chalcopyrite zinc silicon nitride, +0.5% (001) biaxial strain / AK13 / theoretical lowest direct band-gap energy E_dir: 4.111 eV
cobalt diphosphide(100) slab (P2₁/c, no. 14), P-terminated, with Co beneath / r2SCAN / surface formation energy: 1.40 J/m2
Ba5 Cd2 O2 Sb4 (C2/m, no. 12) / HSE06+SOC / σ/τ in the direction of maximum conductivity at zero doping and T = 300 K: 0.0037 ×10¹⁸ per Ω m s / σ/τ in the direction of maximum conductivity at zero doping and T = 600 K: 0.40 ×10¹⁸ per Ω m s / σ/τ in the direction of maximum conductivity at zero doping and T = 900 K: 2.3 ×10¹⁸ per Ω m s / electrical conductivity divided by relaxation time (undoped, second-best conducting axis, 300 K): 0.00049 ×10¹⁸ per Ω m s / electrical conductivity divided by relaxation time (undoped, second-best conducting axis, 600 K): 0.049 ×10¹⁸ per Ω m s / electrical conductivity divided by relaxation time (undoped, second-best conducting axis, 900 K): 0.32 ×10¹⁸ per Ω m s
K3 Na1 O6 Th2 (C2/c, no. 15) / r²SCAN shifted to the HSE06 gap / long-wavelength index of refraction: 1.78 / high-frequency dielectric constant ε∞: 3.17 / refractive index at 589 nm: 1.81 / double refraction at long wavelengths: 0.055 / optical birefringence at 589 nm: 0.060 / Abbe number Vd: 42
Sr3Sc2O6 (I4/mmm), Li on Sr's site, site 4e at 0 0 0.18 / r²SCAN with HSE06 band edges (remark: further charges may be stable) / ZPL position for electron capture by a center of charge 0: 3.42 eV / reorganization energy for electron capture by the q = 0 defect: 0.94 eV / mean phonon energy Eph for capture of an electron by the 0 charge state: 57 meV / lower bound on the electron–phonon coupling strength (Huang–Rhys S) for electron capture at defect charge 0: 16.4 / classical CC-diagram barrier to nonradiative electron trapping by a defect of charge 0: 1.65 eV / photoluminescence peak energy for radiative recombination of a conduction-band electron with the defect in charge state 0: 2.49 eV
FeRuIrGe (F-43m) / r2SCAN / formation energy per atom: -0.21 eV/atom
NbV4Ga3 (Im-3m) / r2SCAN / magnetic moment per atom: 0.00 μB/atom
Fd-3m LaRu2(100) on I4/mmm TiAl3(001) / r²SCAN+rVV10 / interface separation energy: 4.13 J/m2 / shortest nearest-neighbor distance across the interface: 2.44 Å / Φ(film) − Φ(substrate): -0.66 eV